DFT results

DFT (PBEsol) run on Mg2Ta2O7 in C2/m finished: unit cell volume (22 atoms) = 298.0 Å³
PBE+U run on Cu3La2AlO6 in C2/m, monoclinic finished: cell volume V (Z = 2) = 371.2 Å³
r²SCAN+rVV10 run on Cu2HgSiTe3Se in Cm, monoclinic finished: unit cell volume = 418.6 Å³, number of formula units Z = 2, volume per atom = 26.16 Å³
r2SCAN meta-GGA run on NbVMoAl in Ama2, orthorhombic finished: cell volume (16 atoms) = 247.7 Å³